DFT results

Formula & Space group & Method & Result \\
\hline
Sb$_{4}$Se$_{3}$ & R$\bar{3}$m & r²SCAN+rVV10 & minimum antimony–selenium bond distance d$_{min}$ 2.80 angstrom; closest Sb–Sb contact distance 2.86 angstrom \\
Ag$_{4}$InS$_{8}$Y$_{3}$ & R$\bar{3}$m & r²SCAN+rVV10 & Pugh ratio (K/G) 4.67; longitudinal acoustic velocity 4.25 km s⁻¹; speed of sound (transverse waves) 1.74 km s⁻¹; average sound velocity 1.97 km s⁻¹; Debye temperature T$_{D}$ 213 K; minimal lattice thermal conductivity (k$_{min}$) 0.57 W/m-K \\